r2SCAN gives Rb3VO8C [Cm, #8] a net moment of 0.00 μB/atom.